1. TlBiSe2 (thallium bismuth selenide) (R-3m, rhombohedral): hybrid DFT (HSE06) unit cell volume (hexagonal axes) 363.0 Å³, number of formula units Z 3
2. Mn2Bi3Sb3O14 (R-3m, rhombohedral): r2SCAN+U unit cell volume (hexagonal axes) 860.6 Å³, number of atoms in the cell 66
3. Hg3ZnS2Se2 (Cmm2): DFT (LDA) unit cell volume 395.2 Å³, number of formula units Z 2
4. Pt5Au (P4/mmm): EAM (force field) unit cell volume 92.63 Å³, number of atoms in the cell 6, volume per atom 15.44 Å³
5. La4SeS3F4 (Fmm2, orthorhombic): vdW-DF2 unit cell volume (Z = 4) 1042 Å³
6. CaFeC (P4/nmm): DFT (r2SCAN) unit cell volume (6 atoms) 96.32 Å³, volume per atom 16.05 Å³
7. Ta3Ba2KO9 (P-3m1, trigonal): MACE-MPA-0 (machine-learned potential) unit cell volume (Z = 1) 206.9 Å³
8. NaGeH3 (germylsodium) (R3m, rhombohedral): DFT-PBEsol unit cell volume (hexagonal axes, Z = 3) 225.4 Å³
9. VHf6Sb2 (P-62m, hexagonal): OFR2 unit cell volume (Z = 1) 185.8 Å³
10. GaInAg2 (P4/mmm, tetragonal): DFT (LDA) unit cell volume 70.43 Å³, number of formula units Z 1, volume per atom 17.61 Å³
11. RuTaAs (F-43m, cubic): MS-B86bl unit cell volume (12 atoms) 208.0 Å³, volume per atom 17.33 Å³
12. Zn2Si2P3Sb (C2, monoclinic): DFT-PBEsol unit cell volume 329.0 Å³, number of atoms in the cell 16
13. In2Cu4TiSc (P4/mmm, tetragonal): AM05 unit cell volume (8 atoms) 121.5 Å³, volume per atom 15.19 Å³
14. FeSi-type manganese monosilicide: PET-OMat-S (machine-learned potential) unit cell volume 92.46 Å³, number of atoms in the cell 8
15. Zn4S3Se (Cm): DFT-PBE unit cell volume 335.9 Å³, number of formula units Z 2
16. Sc2GeAsO2 (P2_1/m, monoclinic): DFT (r2SCAN) unit cell volume (Z = 2) 187.8 Å³
17. TiFe2Ag2Se6 (P-31m, trigonal): DFT-PBEsol unit cell volume 210.0 Å³, number of formula units Z 1
18. Ir5Ru4 (I4/mmm, tetragonal): SevenNet-l3i5 (machine-learned potential) unit cell volume (18 atoms) 256.1 Å³
19. B4 magnesium selenide: WC unit cell volume 104.8 Å³, number of atoms in the cell 4
20. Ni (nickel) (R-3m, rhombohedral): DFT-PBEsol unit cell volume (hexagonal axes) 93.63 Å³, number of atoms in the cell 9
21. PdBa2O3 (Immm, orthorhombic): DFT (r2SCAN) unit cell volume 210.1 Å³, number of formula units Z 2
22. Pt9RuW2 (P4/mmm, tetragonal): DFT (r2SCAN) unit cell volume 182.0 Å³, number of formula units Z 1
23. HgK2O2 (I4/mmm, tetragonal): DFT-PBEsol unit cell volume 208.4 Å³, number of formula units Z 2, volume per atom 20.84 Å³
24. AlB3N4 (P-4m2, tetragonal): DFT (LDA) unit cell volume (Z = 1) 54.23 Å³